According to PBEsol+DMFT, Cr2LaGe2C (P4/mmm) has an electronic specific heat coefficient Cel/T of 22.806 mJ/(mol K²).